Simulation summary

r2SCAN+U shifted to the HSE06 gap gives FeZnBaF7 (P2_1/c) a refractive index at 589 nm (at 33° from a) of 1.56, a refractive index at 589 nm (along b) of 1.57 and a refractive index at 589 nm (at 36° from c) of 1.58.
r2SCAN with spin–orbit coupling predicts that electrons in SrGaF5 (C2/c) has a Seebeck coefficient at 600 K (doping 1e+18 per cm³) of -513 μV/K, a Seebeck coefficient at 600 K (doping 1e+19 per cm³) of -317 μV/K and a Seebeck coefficient at 600 K (doping 1e+20 per cm³) of -138 μV/K.
r2SCAN+D3(BJ) gives ScAcTeO6 (P312) a calculated band gap of 3.69 eV.
r2SCAN meta-GGA predicts that EuB3H12 (Fm-3c) has a mean electron mass of 22.00 electron masses.
r2SCAN shifted to the HSE06 gap predicts that Li8As2Se (Immm) has a calculated onset above band gap of 0.71 eV, an onset of direct absorption at 10 per μm of 3.48 eV, a direct absorption at 589 nm of 0.053 per μm and an efficiency of an ideal solar cell 0.5 μm thick by direct absorption of 8.9 %.
r2SCAN+rVV10 gives C12H12CuN4O4 (C2/c) an electron mass (at 4° from c) of 8.1 m_e and an electron mass (at 4° from the normal to the bc plane) of 50 m_e.
r2SCAN meta-GGA predicts that Al7Ga2W2 (C2/m) has a states at Fermi level with spin-orbit coupling of 0.28 per eV per atom.
r2SCAN+rVV10 predicts that PuRhRbS3 (P2_1/m) has a field gradient Vzz (Rb) of -3.28 ×10²¹ V/m², a field gradient's asymmetry (Rb) of 0.21, a quadrupole coupling size (Rb) of 10.6 MHz, a highest NQR line (Rb) of 5.34 MHz, a field gradient Vzz (Rh) of 7.44 ×10²¹ V/m² and a field gradient's asymmetry (Rh) of 0.60.
r2SCAN+rVV10 predicts that AuGdKSe3 (Cmcm) has a density of 6.48 g/cm³.
r2SCAN meta-GGA gives an interstitial S atom in CoMn3Si4 (R3) (remark: with one Si atom pushed out of its site, with the framework broken) a binding energy of one added S atom of -2.91 eV.
AMSET without the carriers' screening of phonons (r2SCAN's bands fitted to HSE06's, with spin-orbit coupling) gives 1T-SnSe2 (P-3m1) (temperature: 300, bands: hse06, carriers: electrons, doping: 19) a Seebeck coefficient with 10¹⁹ electrons per cm³ at 300 K by AMSET of -282 μV/K, a peak power factor with electrons at 300 K by AMSET of 17.7 μW/(cm K²), a peak power factor with electrons at 300 K by AMSET along the best axis of 18.9 μW/(cm K²), a ratio of the best axis's peak power factor with electrons at 300 K by AMSET to the worst axis's at that doping of 1.2 and a peak figure of merit with electrons at 300 K for an assumed lattice of 0.39.
r2SCAN with spin–orbit coupling predicts that free holes in AlGaCu2S4 (I-4) has a Seebeck coefficient at 300 K (doping 1e+18 per cm³) of 548 μV/K, a Seebeck coefficient at 300 K (doping 1e+19 per cm³) of 354 μV/K, a Seebeck coefficient at 300 K (doping 1e+20 per cm³) of 192 μV/K and a Seebeck coefficient at 300 K (doping 1e+21 per cm³) of 92 μV/K.
r2SCAN+rVV10 predicts that In2Ba6OF (Fm-3m) has a colour CIELAB (L*) of 72, a colour CIELAB (a*) of -1, a colour CIELAB (b*) of 8 and a colour CIELAB (C*) of 8.
rVV10 gives MgPbSSe (P-6m2) (remark: without LO-TO splitting) a top optical phonon of 334 cm⁻¹.
DFT-LDA predicts that Pt2Sn2S6TeSe (P1) has a calculated band gap of 0.22 eV.
r2SCAN meta-GGA predicts that NbLaN2 (Pnma) (remark: metallic, and in good metals electrons carry most of the heat) has a bulk over shear modulus of 1.79, a longitudinal sound speed of 6.69 km/s, a transverse sound speed of 3.78 km/s, a mean sound speed of 4.21 km/s, a Debye temperature of 518 K and a minimum lattice thermal conductivity of 1.4 W/(m K).
r2SCAN+U and HSE06 predicts that KMnCl3·2H2O (P-1) has a strongest infrared line of 3538 cm-1, a strongest infrared line's intensity of 1955 km/mol, a total infrared intensity of 6889 km/mol and a highest polar longitudinal frequency of 3581 cm-1.
r2SCAN meta-GGA predicts that an Os3Ir gate electrode on a-ZrO2 (remark: a learned potential made the glass; this method failed a lab check: effective work function on HfO₂) has an effective work function of 4.50 eV.
r2SCAN+rVV10 with HSE06 band edges gives TiS2/WSSe monolayer (Se side down) (remark: this method failed a lab check: a barrier's change between two contacts, against spectra) an electron barrier of 1.968 eV and a hole barrier of -0.038 eV.
r2SCAN+rVV10 gives La2NiAs (Cmcm) a mean interband ε2 from 800 to 2500 nm of 20.
r2SCAN meta-GGA gives Pt2HfY2 (P4/mbm) a calculated band gap of 0.00 eV.
r2SCAN meta-GGA predicts that Rh3TaZr2 (Immm) has an interband ε2 (0.5 eV) of 46, an interband ε2 (0.75 eV) of 36, an interband ε2 (1 eV) of 30, an interband ε2 (1.25 eV) of 25, an interband ε2 (1.5 eV) of 25 and an interband ε2 (2 eV) of 23.
r2SCAN meta-GGA gives USb (Fm-3m) an energy of formation of -0.69 eV per atom. As measured, USb (Fm-3m) has a formation enthalpy of -139 kJ/mol (298.15 K, direct reaction calorimetry).
r2SCAN+rVV10 gives Sn4AsTeSe2 (P2/m) a colour CIELAB (L*) of 87, a colour CIELAB (a*) of 0.00, a colour CIELAB (b*) of 2 and a colour CIELAB (C*) of 2.
r2SCAN meta-GGA gives Sc9MgZr2 (P4/mmm) a mean Bader charge (Sc) of 0.65 e, a mean Bader charge (Mg) of -0.81 e and a mean Bader charge (Zr) of -2.51 e.
r2SCAN with HSE06 band edges predicts that an interstitial H atom in AlGaO3 (Pna2_1) has a transition level above valence band (+1/-1) of 4.73 eV and a transition level below conduction band (+1/-1) of 0.56 eV.
r2SCAN+U shifted to the HSE06 gap predicts that AlCoLiF6 (P4_2nm) has a refractive index at 589 nm (across c) of 1.44 and a refractive index at 589 nm (along c) of 1.46.
r2SCAN meta-GGA gives Al3NiY3Ge2 (P-62m) an electron phonon coupling lambda of 0.40, a three lowest branches share of lambda of 15 %, a superconducting temperature of 0.39 K, a superconducting temperature anisotropic of 0.47 K, a superconducting temperature by McMillan's formula of 0.45 K and a superconducting temperature by Allen and Dynes formula of 0.46 K.
r2SCAN meta-GGA gives NiAs-type AlP (P63/mmc) a strongest Raman line of 285 cm-1.
r2SCAN+rVV10 gives BiNb (Pmma) a mean Bader charge (Nb) of 0.39 e and a mean Bader charge (Bi) of -0.39 e.
r2SCAN shifted to the HSE06 gap gives SrLaGa3O7 (Cmm2) a refractive index at 589 nm (along a) of 1.84, a refractive index at 589 nm (along b) of 1.80 and a refractive index at 589 nm (along c) of 1.85. Measurements on SrLaGa3O7 (melilite, P-421m) find a refractive index of 1.82 (single crystal, at 633 nm, Pr-doped).
HSE06 hybrid DFT predicts that Zn3Be3Te4Se2 (P1) has a volume of 23.7 Å³ per atom.